First-principles data

Formula, Space group, Functional, Remark, Result
LaLi3I6, "C2, #5", r2SCAN+rVV10, -, magnetic moment per formula unit 0.00 μB
FeBe3O4, "P-43m, #215", r2SCAN+U, -, total spin moment per formula unit 0.00 μB
GaIn3Ni4Ta4, "P-43m, #215", PBEsol, -, net moment 0.00 μB per formula unit
LiFeHf2O6, R3, WC, another spin order may be lower, total spin moment per formula unit 5.0 μB
Pt6Pd2Ru, "Immm, #71", r2SCAN, "doubtful: the run may have ended in a false, metastable or unconverged electronic or spin state", magnetic moment 0.00 μB/formula unit
Si3SbAs2, "C2/m, #12", r2SCAN+D4, -, magnetic moment 0.00 μB/formula unit
Sn2Ti6N, "Fm-3m, #225", r2SCAN, -, net moment per formula unit 0.00 μB
PaNdO4, "P4/mmm, #123", r2SCAN, 4f moments left out, magnetic moment 0.00 μB per formula unit
LaP7, "P21/c, #14", HSE06, -, total spin moment 0.00 μB/formula unit
Hg2MoO4, Pc, HSE06, -, total magnetic moment 0.00 μB/formula unit
RuBa2BO6, "Fm-3m, #225", PBEsol, not the ground state, net magnetic moment 2.09 μB/formula unit
SrCsTeCl, "P4/mmm, #123", r2SCAN+rVV10, -, magnetic moment per formula unit 0.00 μB
AuPtRuV, "Pmmm, #47", WC, doubtful, magnetic moment 0.4 μB per formula unit
GaIn2Os, "P42/mnm, #136", PBE, -, magnetic moment per formula unit 0.00 μB
RbNp2F11, Ibam, r2SCAN, -, total spin moment 0.00 μB/formula unit
Co4Sc3As4, "Immm, #71", r2SCAN, -, magnetic moment 0.00 μB per formula unit
NH4LiSeO4, "Pna21, #33", r2SCAN, -, net magnetic moment per formula unit 0.00 μB
FeRu2Sr3O9, "Cmcm, #63", PBE+U, another spin order may be lower, magnetic moment 8.00 μB/formula unit
Fe3Ba4F14, "P-62m, #189", PBE+U, another spin order may be lower, net moment per formula unit 4.0 μB
MnCu2SiSe4, "I-42m, #121", rMGGAC, other calculations of this phase find no net moment, total magnetic moment 5.00 μB/formula unit
FeLaNaN2, "I4mm, #107", r2SCAN, -, total spin moment 0.00 μB/formula unit
PuBa2PoO6, "C2/m, #12", r2SCAN, -, magnetic moment 0.00 μB/formula unit
Ag2FeO4, Fddd, r2SCAN+U, -, net magnetic moment 4.00 μB per formula unit
ZnFeLa2N, "P4/mmm, #123", r2SCAN, -, magnetic moment per formula unit 0.00 μB
Ga2Mn5NiO12, "P-1, #2", r2SCAN, -, net moment 7.0 μB/formula unit
Sn2Ag2Te3, "P21/c, #14", r2SCAN+rVV10, -, magnetic moment 0.00 μB/formula unit
Mn3Ta2Si, "R-3m, #166", r2SCAN, another spin order may be lower, total spin moment 4.00 μB/formula unit
SnAg2TeSe2, "Cmc21, #36", r2SCAN+rVV10, -, total magnetic moment 0.00 μB per formula unit
CrScMg2O6, "C2/m, #12", HSE06, another spin order may be lower, total magnetic moment 1.0 μB per formula unit
KTiO4B, "P3, #143", r2SCAN, -, net moment per formula unit 0.00 μB
ScS2, "C2/m, #12", r2SCAN, -, net moment per formula unit 0.00 μB
Zr2NiNaF11, "C2/m, #12", r2SCAN+U, -, net moment per formula unit 0.00 μB